First-principles data

Formula; Space group; Functional; Result
trigonal Ga3 Hf1 Ti2; P3̄m1, no. 164; r2SCAN+D3(BJ); "unit cell volume 98.14 Å³; number of atoms in the cell 6"
trigonal ordered In₀.₅Ga₀.₅AlO₃; P3̄m1, no. 164; DFT (PBEsol); cell volume (10 atoms) 102.4 Å³